DFT results

r2SCAN with spin–orbit coupling gives monoclinic Cd2K2O3 (P21/c) (remark: The undoped crystal's own electrons and holes change the coefficient by 10 μV/K or more up to 10¹⁸ per cm³ at 900 K, and the second set's often at heavier doping and lower temperature too. Those values hang on the gap, and on giving electrons and holes the same relaxation time. r2SCAN usually makes a gap too narrow. HSE06 gives these bands a gap of 1.93 eV) a undoped Seebeck coefficient (best conducting, 600 K) of -734 μV/K, a undoped Seebeck coefficient (best conducting, 900 K) of -535 μV/K, a undoped Seebeck coefficient (second, 600 K) of -702 μV/K, a undoped Seebeck coefficient (second, 900 K) of -517 μV/K, a undoped Seebeck coefficient (third, 600 K) of -810 μV/K and a undoped Seebeck coefficient (third, 900 K) of -559 μV/K.
HSE06 with spin–orbit coupling predicts that orthorhombic SnAg2TeS2 (Cmc21) has a undoped Seebeck coefficient (600 K) of -602 μV/K and a undoped Seebeck coefficient (900 K) of -397 μV/K.
HSE06 with spin–orbit coupling predicts that tetragonal TaSiAs (P4/nmm) has a undoped Seebeck coefficient (300 K) of 7 μV/K, a undoped Seebeck coefficient (600 K) of 2 μV/K and a undoped Seebeck coefficient (900 K) of 0 μV/K.
r2SCAN with spin–orbit coupling gives hexagonal ScTlS2 (P63/mmc) (remark: The undoped crystal's own electrons and holes change the coefficient by 10 μV/K or more up to 10¹⁸ per cm³ at 900 K, and the second set's often at heavier doping and lower temperature too. Those values hang on the gap, and on giving electrons and holes the same relaxation time. r2SCAN usually makes a gap too narrow. HSE06 gives these bands a gap of 1.27 eV) a undoped Seebeck coefficient (600 K) of 488 μV/K and a undoped Seebeck coefficient (900 K) of 321 μV/K.
r2SCAN with spin–orbit coupling predicts that monoclinic KSe3 (C2) (remark: The undoped crystal's own electrons and holes change the coefficient by 10 μV/K or more up to 10¹⁸ per cm³ at 600 K and up to 10¹⁹ at 900 K, and the second set's often at heavier doping and lower temperature too. Those values, of which some even have their sign reversed, hang on the gap, and on giving electrons and holes the same relaxation time. r2SCAN usually makes a gap too narrow. HSE06 gives these bands a gap of 1.12 eV) has a undoped Seebeck coefficient (300 K) of -179 μV/K, a undoped Seebeck coefficient (600 K) of -118 μV/K and a undoped Seebeck coefficient (900 K) of -85 μV/K.
HSE06 with spin–orbit coupling gives orthorhombic Ba2Ge (Pnma) a undoped Seebeck coefficient (a, 300 K) of -345 μV/K, a undoped Seebeck coefficient (a, 600 K) of -151 μV/K, a undoped Seebeck coefficient (a, 900 K) of -102 μV/K, a undoped Seebeck coefficient (b, 300 K) of 78 μV/K and a undoped Seebeck coefficient (b, 600 K) of 49 μV/K.
r2SCAN with spin–orbit coupling gives Ag2CdGeS4 (I-42m) (remark: The undoped crystal's own electrons and holes change the coefficient by 10 μV/K or more up to 10¹⁸ per cm³ at 900 K, and the second set's often at heavier doping and lower temperature too. Those values hang on the gap, and on giving electrons and holes the same relaxation time. r2SCAN usually makes a gap too narrow. HSE06 gives these bands a gap of 1.63 eV) a undoped Seebeck coefficient (a, 600 K) of -575 μV/K, a undoped Seebeck coefficient (a, 900 K) of -383 μV/K, a undoped Seebeck coefficient (c, 600 K) of -596 μV/K and a undoped Seebeck coefficient (c, 900 K) of -417 μV/K.
HSE06 with spin–orbit coupling gives orthorhombic copper silver sulfide (Cmcm) a undoped Seebeck coefficient (a, 600 K) of 380 μV/K, a undoped Seebeck coefficient (a, 900 K) of 96 μV/K, a undoped Seebeck coefficient (c, 600 K) of -775 μV/K and a undoped Seebeck coefficient (c, 900 K) of -614 μV/K.
r2SCAN with spin–orbit coupling predicts that trigonal copper indium phosphorus selenide (P-31c) (remark: The undoped crystal's own electrons and holes change the coefficient by 10 μV/K or more up to 10¹⁹ per cm³ at 600 K and up to 10²⁰ at 900 K, and the second set's often at heavier doping and lower temperature too. Those values, of which some even have their sign reversed, hang on the gap, and on giving electrons and holes the same relaxation time. r2SCAN usually makes a gap too narrow) has a undoped Seebeck coefficient (300 K) of -763 μV/K, a undoped Seebeck coefficient (600 K) of -396 μV/K and a undoped Seebeck coefficient (900 K) of -296 μV/K.
r2SCAN with spin–orbit coupling predicts that hexagonal PtMg2Si (P63/mmc) (remark: The undoped crystal's own electrons and holes change the coefficient by 10 μV/K or more up to 10²¹ per cm³ at 300 K, up to 10²¹ at 600 K and up to 10²¹ at 900 K, and the second set's often at heavier doping and lower temperature too. Those values hang on the overlap, and on giving electrons and holes the same relaxation time) has a undoped Seebeck coefficient (300 K) of 1 μV/K, a undoped Seebeck coefficient (600 K) of 2 μV/K and a undoped Seebeck coefficient (900 K) of 2 μV/K.
r2SCAN with spin–orbit coupling predicts that trigonal CuYSeS (P3m1) has a undoped Seebeck coefficient (a, 900 K) of -204 μV/K and a undoped Seebeck coefficient (c, 900 K) of 871 μV/K.
r2SCAN with spin–orbit coupling predicts that rhombohedral Al4CdP4Se (R3m) has a undoped Seebeck coefficient (a, 900 K) of -547 μV/K and a undoped Seebeck coefficient (c, 900 K) of -1020 μV/K.
r2SCAN with spin–orbit coupling gives tetragonal BeHg3Te4 (I-42m) (remark: The undoped crystal's own electrons and holes change the coefficient by 10 μV/K or more up to 10¹⁹ per cm³ at 600 K and up to 10¹⁹ at 900 K, and the second set's often at heavier doping and lower temperature too. Those values, of which some even have their sign reversed, hang on the gap, and on giving electrons and holes the same relaxation time. r2SCAN usually makes a gap too narrow. HSE06 gives these bands a gap of 0.60 eV) a undoped Seebeck coefficient (a, 300 K) of -326 μV/K, a undoped Seebeck coefficient (a, 600 K) of -175 μV/K, a undoped Seebeck coefficient (a, 900 K) of -130 μV/K, a undoped Seebeck coefficient (c, 300 K) of -301 μV/K, a undoped Seebeck coefficient (c, 600 K) of -146 μV/K and a undoped Seebeck coefficient (c, 900 K) of -96 μV/K.
r2SCAN with spin–orbit coupling gives LuBiO2 (R-3m) (remark: The undoped crystal's own electrons and holes change the coefficient by 10 μV/K or more up to 10²¹ per cm³ at 300 K, up to 10²¹ at 600 K and up to 10²¹ at 900 K, and the second set's often at heavier doping and lower temperature too. Those values, of which some even have their sign reversed, hang on the overlap, and on giving electrons and holes the same relaxation time. r2SCAN can close a real gap. HSE06 gives these bands no gap) a undoped Seebeck coefficient (a, 300 K) of -3 μV/K, a undoped Seebeck coefficient (a, 600 K) of -1 μV/K, a undoped Seebeck coefficient (a, 900 K) of -2 μV/K, a undoped Seebeck coefficient (c, 300 K) of -104 μV/K, a undoped Seebeck coefficient (c, 600 K) of -149 μV/K and a undoped Seebeck coefficient (c, 900 K) of -172 μV/K.
r2SCAN with spin–orbit coupling predicts that monoclinic ThCu2K2S4 (C2/m) (remark: The undoped crystal's own electrons and holes change the coefficient by 10 μV/K or more up to 10¹⁸ per cm³ at 900 K, and the second set's often at heavier doping and lower temperature too. Those values hang on the gap, and on giving electrons and holes the same relaxation time. r2SCAN usually makes a gap too narrow. HSE06 gives these bands a gap of 1.95 eV) has a undoped Seebeck coefficient (600 K) of -182 μV/K and a undoped Seebeck coefficient (900 K) of -148 μV/K.
HSE06 with spin–orbit coupling gives In2S3 (R-3c) a undoped Seebeck coefficient (900 K) of -623 μV/K.